Crystal  Symmetry  System  Functional  Remark  Result
Sb4Se3S3  No. 26  S_i, Δμ at the growth limit of lowest defect ΔHf  r2SCAN+rVV10 with HSE06 band edges  -  E_f(q = +2, EF = E_VBM) 0.08 eV; E_f(q = +1, EF = E_VBM) 0.67 eV; E_f(q = 0, EF = E_VBM) 1.00 eV; E_f(q = -1, EF = E_VBM) 2.62 eV; E_f(q = -2, EF = E_VBM) 3.17 eV
Pm-3m CuAu3(110) on P21/c LaTaO4(100)  -  -  r2SCAN+rVV10 with HSE06 band edges  this method failed a lab check: a barrier's change between two metals on one substrate  Ec − EF at the interface 1.34 eV; EF − Ev at the interface 3.66 eV
Na5WO4N  No. 36  -  DFT-r2SCAN  -  bulk modulus 64.1 GPa
BaMgRhIn3  No. 51  -  DFT-r2SCAN  -  resistivity × MFP, worst axis 22.8 ×10⁻¹⁶ Ω m²
Cu2MgO4  P2/m  -  r2SCAN+U  -  ΔEf -1.2 eV per atom
Fm-3m SrS(100) on Amm2 BaTiO3(010)  -  -  r2SCAN+rVV10 with HSE06 band edges  -  valence band offset Ev(SrS) − Ev(BaTiO3) 1.24 eV; conduction band offset Ec(SrS) − Ec(BaTiO3) 1.14 eV
KNaEuNbO5(100) surface  No. 129  terminated by 2 O, with KNaEuNbO beneath  DFT-r2SCAN  -  surface energy 0.9 J m-2
Ir4Si5  No. 11  -  DFT-r2SCAN  without LO-TO splitting  highest phonon wavenumber at q = 0 (without LO–TO splitting) 486 cm-1